DFT results

[DFT-r2SCAN] tetragonal MoBe8Sn4Si3As16 (space group I-4, tetragonal) (remark: the magnetic order is undecided): magnetic moment = 2.00 μB/formula unit
[DFT-r2SCAN] monoclinic promethium tantalum oxide PmTaO4 (space group C2/c, monoclinic) (remark: 4f moments left out): magnetic moment = 0.00 μB/formula unit